Calculated properties

Q: What does rVV10 give for niobium tin carbide MAX phase?
A: The ΔEf is -0.4 eV per atom.

Task: estimate the r2SCAN+U result for monoclinic La1 Mn1 O6 Rb1 W1 in P2₁.
Answer: electron effective mass along [010] 1.1 m0, electron effective mass along the a axis 2.8 m0 and c-axis electron effective mass 36 m0